Calculated properties

[r2SCAN+SOC] HfGaAl (space group Imma): volume of the unit cell (12 atoms) = 200.4 Å³